compound & space group & system & theory & remark & result \\
\hline
tetragonal Cu$_{2}$SrO$_{2}$ & I4$_{1}$/amd & uniaxial [110] strain of +1.6%, laterally clamped & DFT (r2SCAN) & - & lowest optical phonon at the zone centre (negative if imaginary) 57.69 cm⁻¹; mean electronic relative permittivity 5.508; long-wavelength refractive index (mean over directions) 2.347 \\
cubic iron mononitride & F$\bar{4}$3m & - & PBEsol+U & signs depend on the cell's orientation & piezoelectric strain coefficient (d14) -6.7 pC/N \\
orthorhombic InHg$_{2}$CuS$_{4}$ & Pmn2$_{1}$ & magnesium-for-copper substitution (MgCu), in the growth environment that most promotes this defect & r²SCAN with HSE06 band edges & - & formation energy with Fermi level at valence band top (charge +1) -0.52 eV; formation energy with Fermi level at valence band top (charge 0) 0.20 eV \\
rhombohedral Zn$_{4}$BeS$_{5}$ & R3m & - & DFT (r2SCAN) & - & energy of formation -1.0 eV/atom \\